Simulation summary

Mg2ZnO3 (Cmc21) by DFT-r2SCAN -> energy separation between the two highest valence bands 0.01 eV
TlSnBr3 (R3c, no. 161) by r2SCAN+rVV10 -> energy separation between the two highest valence bands 0.13 eV
MgTiMoO6 (P42nm) by DFT-r2SCAN -> energy separation between the two highest valence bands 0.21 eV
RbNbCl6 (C2/c, no. 15) by r2SCAN+rVV10 -> energy separation between the two highest valence bands 0.00 eV
KSmIn2I6 (R3, no. 146) by r2SCAN+rVV10 -> energy separation between the two highest valence bands 0.53 eV
Pb2TiF8 (C2/m, no. 12) by DFT-r2SCAN -> energy separation between the two highest valence bands 0.32 eV
PrSiP3 (Pna2_1, no. 33) by DFT-r2SCAN -> energy separation between the two highest valence bands 0.00 eV
Na2PHS4 (Pmn2_1, no. 31) by r2SCAN+rVV10 -> energy separation between the two highest valence bands 0.00 eV